Calculated properties

With r2SCAN+rVV10, we obtain for La2WTe6O18 [P3c1] a mean Bader basin volume (La) of 17.3 Å³, a mean Bader basin volume (W) of 10.4 Å³, a mean Bader basin volume (Te) of 17.6 Å³ and a mean Bader basin volume (O) of 14.0 Å³.

Calculations on Sc$_2$Os$_5$B$_4$ [Pbam] with r2SCAN yield a volume of 11.8 Å³ per atom.

With r2SCAN shifted to the HSE06 gap, we obtain for Ca2AlVO6 [P21/c] a refractive index at long wavelengths of 2.33, an electronic permittivity of 5.45, a refractive index at 589 nm of 2.52, a birefringence at long wavelengths of 0.010, a birefringence at 589 nm of 0.014 and a Abbe number of 8.4.

Calculations on BaMg$_2$AsBi [Cm] (Cm-type order, 61% pairs of dissimilar atoms) with HSE06 yield a calculated band gap of 1.36 eV.